Compound; Space group; Case; Theory; VBM depth below vacuum [eV]; experiment
brookite titania(010); No. 61; O-terminated, with Ti beneath, from the bulk band edges; DFT-r2SCAN; 8.13; TiO2 (anatase, I41/amd): surface ionisation energy 7.3 eV (valence band maximum relative to vacuum)
Ba3BiRuIrO9; Cc; (010) surface, ending in half a plane of Ba2Bi2O2 over 4 O, from the bulk band edges; DFT-r2SCAN; 3.11; -